Simulation summary

With DFT (r2SCAN), we obtain for SiGe3O8 (P2/m) a cell volume V of 107.0 Å³ and a number of atoms in the cell of 12.